## Pd4In3 in R-3, rhombohedral
HSE12s results
theoretical E_gap: 0.00 eV

## Pb4N2Se in Cmcm
PBEsol results
theoretical E_gap: 0.00 eV

## KHgP in P6_3/mmc, hexagonal
HSE06 results
theoretical E_gap: 0.00 eV

## CuAl2-type In2Cu, under +3% shear between [001] and [100]
PBEsol results
theoretical E_gap: 0.00 eV

## ordered LiIn0.5Ga0.5Se2 in I-4, tetragonal, [001] axis strained uniaxially by +3%
DD-r²SCANH results
theoretical E_gap: 3.40 eV

## CaAgCu4 in I-4m2
TM results
theoretical E_gap: 0.00 eV

## LaPd2Au in R-3m, rhombohedral
r2SCAN results
theoretical E_gap: 0.00 eV

## HfSnS4 in P-3m1, trigonal, using the HfTiS4 cell parameters
DD-RSH-CAM results
theoretical E_gap: 1.70 eV

## A15 V3Sn
r²SCAN-L results
theoretical E_gap: 0.00 eV
lab value: band gap 0 eV (A15, a metal, no gap)

## HfPd2Te3Se3 in P3m1, trigonal, using the PtPd2Te3Se3 cell parameters
WC results
theoretical E_gap: 0.00 eV

## CaNb(PO4)2 in C2/m
HSE06 results
theoretical E_gap: 2.36 eV

## Lu2GeO5 in C2/c, monoclinic
HSE06 results
theoretical E_gap: 5.55 eV

## TaCo5Ga4 in P4/mmm, tetragonal
r2SCAN results
theoretical E_gap: 0.00 eV

## Ca3GaSi3 in Imm2, orthorhombic
r2SCAN results
theoretical E_gap: 0.00 eV

## Mg3MnO4 in I4/mmm, tetragonal
HSE06 results
theoretical E_gap: 3.72 eV

## V4CN3 in P2/m, monoclinic
HSE12 results
theoretical E_gap: 0.00 eV

## Ti2ZrRh in P4/mmm
MS2 results
theoretical E_gap: 0.00 eV

## PrPd3O4 in Pm-3n, cubic
HSE06 results
remark: 4f levels left out
theoretical E_gap: 0.00 eV

## ilmenite-type ZnGeO3
HSE06 results
theoretical E_gap: 4.41 eV

## ordered Ge0.5Sn0.5 in P-6m2, hexagonal
PBEsol results
theoretical E_gap: 0.00 eV

## Cd3SnS2F6 in C2/m, monoclinic
r2SCAN results
theoretical E_gap: 2.31 eV

## Hg6SeTe5 in P3m1, trigonal, using the Cd6SeTe5 cell parameters
r²SCAN0 results
theoretical E_gap: 0.57 eV

## CaI2 in P-3m1, trigonal, r2SCAN+rVV10 optimized structure
HSE06 results
theoretical E_gap: 4.55 eV
lab value: band gap 6.0 eV

## Ca3PtIn3Sn2 in P-62m, hexagonal
r2SCAN results
theoretical E_gap: 0.00 eV